{"formula": "VBO₄", "sg": "P4̄3n", "xc": "r²SCAN", "formation energy [eV/atom]": -2.47}
{"formula": "LiScTiCoCu₂Al₃", "sg": "Pm", "xc": "GGA-PBEsol", "formation energy [eV/atom]": -0.33}
{"formula": "MoPtGe", "sg": "P2₁/m", "xc": "HSE", "formation energy [eV/atom]": -0.26}
{"formula": "TiTa₂CN₂", "sg": "P3m1", "xc": "GGA-PBEsol", "formation energy [eV/atom]": -1.02}
{"formula": "CaPdBi2", "sg": "P4/nmm", "xc": "r²SCAN", "formation energy [eV/atom]": -0.60}
{"formula": "Lu₅Ge₃C", "sg": "P6₃/mcm", "xc": "r²SCAN", "formation energy [eV/atom]": -0.84}
{"formula": "MgPdAgIn", "sg": "F4̄3m", "xc": "AM05", "formation energy [eV/atom]": -0.42}
{"formula": "GaAl₂P₂N", "sg": "Imm2", "xc": "LAK", "formation energy [eV/atom]": -0.62}
{"formula": "MgCd2ZnS3O", "sg": "Pm", "xc": "HSE", "formation energy [eV/atom]": -1.11}
{"formula": "Sc₈Te₃", "sg": "C2/m", "xc": "r²SCAN", "formation energy [eV/atom]": -0.76}
{"formula": "ZnNiRuO₄", "sg": "P4₁22", "xc": "r2SCAN+U", "formation energy [eV/atom]": -1.38}
{"formula": "NbMoCo₄", "sg": "F4̄3m", "xc": "GGA-PBEsol", "formation energy [eV/atom]": -0.09}